- Sb in place of Si at the interface of Er3Si5(0001) on Si(111), 1.3×10¹⁴ per cm²: hybrid DFT (HSE06) (remark: a lone dopant may differ; an idealized interface; the same calculation in r2SCAN failed its lab check) energy of the substitutional solute deep inside the Si region, relative to the primary interface site 0.87 eV, energy for Si-site substitution in the third atomic layer of Si with respect to the main interfacial site 0.78 eV, site energy w.r.t. the main interface site (substitutional, 1st Si atomic layer) 0.07 eV, dopant energy on the Si lattice site in the second Er₃Si₅ atomic layer from the interface, relative to the primary interface site 0.00 eV, E(Si site, bulk Er₃Si₅) − E(main interface site) -0.46 eV
- Sn_Ge substitutional impurity at the NiGe(101)∥Ge(111) interface, 2D concentration of 1.79×10¹⁴ atoms per cm²: DFT (r2SCAN) (remark: an idealized interface; this method failed its lab check) E(Ge site, bulk NiGe) − E(main interface site) 0.54 eV
- As_Ge substitutional impurity at the NiGe(101)∥Ge(111) interface, 2D concentration of 1.79×10¹⁴ atoms per cm²: hybrid DFT (HSE06) (remark: a lone dopant may differ; an idealized interface; the same calculation in r2SCAN failed its lab check) energy of the substitutional solute deep inside the Ge region, relative to the primary interface site 1.37 eV, energy for Ge-site substitution in the third atomic layer of Ge with respect to the main interfacial site 1.07 eV, impurity energy on the Ge sublattice in the first atomic plane of NiGe, referenced to the principal interfacial site 0.00 eV, E(Ge site, bulk NiGe) − E(main interface site) 0.64 eV
- Al in place of Ge at the interface of NiGe(010) on Ge(001), 1.55×10¹⁴ per cm²: DFT (r2SCAN) (remark: a lone dopant may differ; an idealized interface; this method failed its lab check) E(Ge site, bulk NiGe) − E(main interface site) 0.17 eV
- magnesium occupying the germanium site at the interface of GaAs grown on (001)-oriented germanium, 2D concentration of 1.55×10¹⁴ atoms per cm²: DFT (r2SCAN) site energy w.r.t. the main interface site (substitutional, 1st Ge atomic layer) 0.00 eV
- aluminum occupying the silicon site at the interface of GaP grown on (001)-oriented silicon, 2D concentration of 1.69×10¹⁴ atoms per cm²: hybrid DFT (HSE06) energy of the substitutional solute deep inside the Si region, relative to the primary interface site 1.12 eV, site energy w.r.t. the main interface site (substitutional, 1st Si atomic layer) 0.00 eV
- Te_Si substitutional impurity at the Ti₅Si₃(0001)∥Si(111) interface, 2D concentration of 1.95×10¹⁴ atoms per cm²: DFT (r2SCAN) (remark: another sort of site lies lower; the contact is strongly strained; a lone dopant may differ; an idealized interface; this method failed its lab check) E(Si site, bulk Ti₅Si₃) − E(main interface site) 0.70 eV
- Sn_Ge or Sn_Si substitutional defect at the CoSi₂(001)/Si₀.₅Ge₀.₅(001) interface, 2D concentration of 1.62×10¹⁴ atoms per cm²: DFT (r2SCAN) (remark: the contact is strongly strained; an idealized interface; this method failed its lab check) dopant energy on the Ge lattice site in the second Si₀.₅Ge₀.₅ atomic layer from the interface, relative to the primary interface site 0.00 eV, impurity energy on the Ge sublattice in the first atomic plane of Si₀.₅Ge₀.₅, referenced to the principal interfacial site 0.17 eV, E(Si site, bulk CoSi₂) − E(main interface site) 0.95 eV